Computed values

Formula	Space group	Functional	Remark	Compression modulus [GPa]	experiment
CrAu3	Pm-3m, #221	PET-OMat-S (machine-learned potential)	-	118	-
CdNbPt2	P4/mmm, #123	PET-OMAD-S (machine-learned potential)	-	164	-
In2CrVO6	R3, #146	r2SCAN+U	-	195	-
Co2Ir	Cm, #8	DFT (r2SCAN)	-	261	-
Ta3Ni4Si4	Immm, #71	DFT (r2SCAN)	-	228	-
ordered Ge0.5Si0.5S2	P2_1/c, #14	r2SCAN+rVV10	-	15	-
AgAuPbO2	C2/c, #15	DFT (r2SCAN)	-	52	-
BaPtZn2	Cmcm	DFT (r2SCAN)	-	54	-
zinc-blende CuCl	-	rVV10	-	53	bulk modulus 40 GPa (cubic ZnS type, mean cation polyhedral modulus, equals crystal's by symmetry)
ZnCo2Te4	Fd-3m, #227	DFT (r2SCAN)	-	72	-
Ru2GeAs	Pmc21	DFT (r2SCAN)	-	201	-
Gd3Co2Zn	P4/mmm, #123	DFT (PBEsol)	doubtful	77	-
MgBeGe2As2P2	C2, #5	PET-OMAD-S (machine-learned potential)	-	69	-
Se2F	P1, #1	r2SCAN+rVV10	-	18	-
Y2NpO6	Immm, #71	r2SCAN+rVV10	-	193	-
HfPdAu	P4/nmm, #129	DFT (r2SCAN)	-	175	-
Ca2Al3Sn	Cm, #8	DFT (r2SCAN)	-	52	-
MnAl4	Cmcm, #63	DFT (r2SCAN)	-	90	-
HgZn4SeTe4	R3m, #160	PET-OMAD-S+D3(BJ) (machine-learned potential)	-	53	-
CdHgZn2Te4	P3m1, #156	PET-OMAD-S+D3(BJ) (machine-learned potential)	-	49	-
ZnSO4	Cmcm, #63	DFT (r2SCAN)	-	79	-
La2Ag3Au	Pmm2, #25	DFT (r2SCAN)	-	65	-
HfZrCo2As2	P-4m2	DFT (PBEsol)	-	170	-
Cr2W2O9	C2/c, #15	DFT (r2SCAN)	-	136	-